tetragonal SbSe₃ (space group #123) | DFT (PBEsol) | conventional cell volume (4 atoms) 94.31 Å³
orthorhombic PtF₄ (space group #43) | DFT (PBEsol) | unit cell volume 520.5 Å³ | number of atoms in the cell 40
cubic OsBe₂ (space group #227) | DFT (r2SCAN) | unit-cell volume 229.4 Å³ | number of atoms in the cell 24
tetragonal Li₃Hg₂In₃Se₈ (space group #81) | DFT (r2SCAN) | cell volume (Z = 1) 433.4 Å³
Mo3Ge2Si4 (space group Immm) | DFT (r2SCAN) | volume of the conventional unit cell (18 atoms) 250.6 Å³
cubic BaAlO₃ (space group #221) | r2SCAN-L | cell volume (5 atoms) 59.80 Å³
rhombohedral Ca₂AsPS₆ (space group #146) | MACE-MPA-0+D3(BJ) (machine-learned potential) | cell volume V (hexagonal axes) 689.0 Å³ | number of formula units Z 3 | volume per atom 22.97 Å³
hexagonal TbFe₃B₂ (space group #191) | DFT (r2SCAN) | unit cell volume 70.68 Å³ | number of formula units Z 1 | volume per atom 11.78 Å³